First-principles data

[PBE+D3(BJ)] SnReS2Se2 (P-6m2): volume of the conventional unit cell (6 atoms) = 125.4 Å³